Computed values

Task: estimate the r2SCAN + spin-orbit coupling result for RbK2RhH6 in Fm-3m.
Answer: depth of the split-off band below the valence-band maximum 0.21 eV, valence-band spin splitting 0.00 meV, valence-band spin-splitting constant 0.00 eV Å, conduction-electron spin splitting 0.00 meV and linear spin-splitting coefficient of the conduction band 0.00 eV Å

Q: What does r2SCAN + spin-orbit coupling give for WCu2Te4 in P-42m, no. 111?
A: The depth of the split-off band below the valence-band maximum is 0.33 eV, the valence-band spin splitting is 12 meV, the valence-band spin-splitting constant is 0.28 eV Å, the conduction-electron spin splitting is 100 meV and the linear spin-splitting coefficient of the conduction band is 0.58 eV Å.

Task: estimate the r2SCAN + spin-orbit coupling result for LaBa2SbO6 in Fm-3m, no. 225.
Answer: depth of the split-off band below the valence-band maximum 0.017 eV, valence-band spin splitting 0.00 meV, valence-band spin-splitting constant 0.00 eV Å, conduction-electron spin splitting 0.00 meV and linear spin-splitting coefficient of the conduction band 0.00 eV Å

Q: What does r2SCAN + spin-orbit coupling give for RhLi2NaF6 in R3, no. 146?
A: The depth of the split-off band below the valence-band maximum is 0.24 eV, the valence-band spin splitting is 16 meV and the conduction-electron spin splitting is 3 meV.

Q: What does r2SCAN + spin-orbit coupling give for Rb3SbSe4 in I-43m?
A: The depth of the split-off band below the valence-band maximum is 0.20 eV, the valence-band spin splitting is 2 meV and the conduction-electron spin splitting is 0.00 meV.

Q: What does r2SCAN + spin-orbit coupling give for NbNa3Se4 in P-43m, no. 215?
A: The depth of the split-off band below the valence-band maximum is 0.17 eV, the valence-band spin splitting is 0.00 meV and the conduction-electron spin splitting is 0.00 meV.

Task: estimate the r2SCAN + spin-orbit coupling result for SrZrF6 (strontium hexafluorozirconate) in Fm-3m, no. 225.
Answer: depth of the split-off band below the valence-band maximum 0.031 eV, valence-band spin splitting 0.00 meV, valence-band spin-splitting constant 0.00 eV Å, spin-orbit split-off energy of the conduction band 0.10 eV and conduction-electron spin splitting 0.00 meV

Task: estimate the r2SCAN + spin-orbit coupling result for chalcopyrite CdSiAs2 in I-42d.
Answer: depth of the split-off band below the valence-band maximum 0.29 eV, valence-band spin splitting 10 meV, valence-band spin-splitting constant 0.34 eV Å and conduction-electron spin splitting 0.00 meV

Task: estimate the r2SCAN + spin-orbit coupling result for Cs2SiF6 (caesium hexafluorosilicate) in Fm-3m, no. 225.
Answer: depth of the split-off band below the valence-band maximum 0.033 eV, valence-band spin splitting 0.00 meV, valence-band spin-splitting constant 0.00 eV Å, conduction-electron spin splitting 0.00 meV and linear spin-splitting coefficient of the conduction band 0.00 eV Å

Task: estimate the r2SCAN + spin-orbit coupling result for NaLuS2 in R-3m.
Answer: depth of the split-off band below the valence-band maximum 0.11 eV, valence-band spin splitting 0.00 meV, valence-band spin-splitting constant 0.00 eV Å, conduction-electron spin splitting 0.00 meV and linear spin-splitting coefficient of the conduction band 0.00 eV Å

Task: estimate the r2SCAN + spin-orbit coupling result for sulvanite-type copper vanadium selenide.
Answer: depth of the split-off band below the valence-band maximum 0.059 eV, valence-band spin splitting 0.00 meV and conduction-electron spin splitting 0.00 meV

Q: What does r2SCAN + spin-orbit coupling give for chalcopyrite-ordered Ga2SbAs?
A: The depth of the split-off band below the valence-band maximum is 0.52 eV, the valence-band spin splitting is 0.00 meV, the valence-band spin-splitting constant is 0.09 eV Å and the conduction-electron spin splitting is 0.00 meV.